DFT results

## NbSi₃C₄ (R3m)
DFT (r2SCAN) results
lattice constant a: 3.140 Å
lattice constant c: 31.81 Å
density: 4.130 g/cm³
mean distance to the nearest neighbour: 1.919 Å

## 1T-tantalum(IV) selenide (P3̄m1), ε = +1.6% along [112̄0], all other strain components zero
BEEF-vdW results
lowest optical phonon at the zone centre (negative if imaginary): 134.7 cm⁻¹

## Ba3Cu2Sn4 (C2/m)
DFT (r2SCAN) results
colour CIELAB (L*): 67
colour CIELAB (a*): 6
colour CIELAB (b*): -2
colour CIELAB (C*): 7

## VGa₂AgO₆ (C2/c)
DFT (r2SCAN) results
mean Bader charge (Ag): 0.72 e
mean Bader charge (Ga): 2.00 e
mean Bader charge (V): 2.29 e
mean Bader charge (O): -1.17 e

## Sn₂Ga₃In₂ (P1̄)
DFT (r2SCAN) results
formation energy: 0.09 eV per atom

## nickel monophosphide (Cmcm)
DFT (r2SCAN) results
density: 6.057 g/cm³
mean distance to the nearest neighbour: 2.317 Å
lattice constant a: 3.416 Å
lattice constant b: 5.914 Å
lattice constant c: 4.867 Å
mean distance from the Ni site to its 6 nearest neighbours: 2.317 Å

## SnAuNaTe₂ (P2/c)
r2SCAN+rVV10 results
field gradient Vzz (Te): -37.2 ×10²¹ V/m²
field gradient's asymmetry (Te): 0.60

## monoclinic yttrium niobate (221̄) with a D88 pentatitanium trisilicide (0001) overlayer
r2SCAN+rVV10 results
shortest distance across: 1.90 Å
interface dipole: -0.983 eV

## ilmenite cadmium titanium oxide (R3̄), hole-type charge carriers
HSE06 + SOC results
highest power factor over relaxation time (300 K): 49 ×10¹⁰ W/(m K² s)
highest power factor over relaxation time (600 K): 65 ×10¹⁰ W/(m K² s)
highest power factor over relaxation time (900 K): 66 ×10¹⁰ W/(m K² s)

## Zn₂Ge₃O₈ (C2/m), temperature: 300 K
DFT (r2SCAN) results
lattice thermal conductivity within one 100 nm grain (a): 4.6 W/(m K)
lattice thermal conductivity within one 100 nm grain (b): 6.4 W/(m K)
lattice thermal conductivity within one 100 nm grain (c): 7.7 W/(m K)

## Ga₄CaO₇ (C2/c), electrons in the conduction band
HSE06 + SOC results
Seebeck coefficient at 900 K (doping 1e+18 per cm³): -511 μV/K
Seebeck coefficient at 900 K (doping 1e+19 per cm³): -315 μV/K
Seebeck coefficient at 900 K (doping 1e+20 per cm³): -138 μV/K

## SnAlCuSe₄ (I4̄), Cu on the Sn site
hybrid DFT (HSE06) results
remark: further charges may be stable
transition level above valence band (0/-1): 0.41 eV
transition level below conduction band (0/-1): 1.18 eV
transition level above valence band (-1/-2): 0.95 eV
transition level below conduction band (-1/-2): 0.64 eV